Computed values

* ordered Hf0.5Zr0.5O2 (No. 7), carbon-lanthanum pair (C_O–La_Zr), ordered alloy: hybrid DFT (HSE06) (remark: shallow levels aren't counted) min. stable charge state -3 e
* alpha-quartz GeO2 (P3121), vacancy of Ge next to a vacancy of O: hybrid DFT (HSE06) (remark: the host may rearrange around v_Ge–v_O(-4); v_Ge–v_O(-4) may not be converged; v_Ge–v_O can rearrange into a lower defect; shallow levels aren't counted) min. stable charge state -4 e
* monoclinic gallium sesquioxide, indium-lithium pair (In_Ga–Li_Ga): hybrid DFT (HSE06) (remark: shallow levels aren't counted) min. stable charge state -2 e
* β-trisilicon tetranitride, magnesium-titanium pair (Mg_Si–Ti_Si): hybrid DFT (HSE06) (remark: some electrons of Mg_Si–Ti_Si(-3) may be the host's own; shallow levels aren't counted) min. stable charge state -3 e
* hafnium(IV) silicate (No. 141), phosphorus-phosphorus pair (P_Si–P_Si): hybrid DFT (HSE06) (remark: some electrons of P_Si–P_Si(-6) may be the host's own; P_Si–P_Si(-6) may not be converged; the host may rearrange around P_Si–P_Si(-6); shallow levels aren't counted) min. stable charge state -6 e
* 2H-WSe2 (P63/mmc), P on Se's site next to a vacancy of W: hybrid DFT (HSE06) (remark: P_Se–v_W(-3) may not be converged; P_Se–v_W can rearrange into a lower defect; shallow levels aren't counted) min. stable charge state -3 e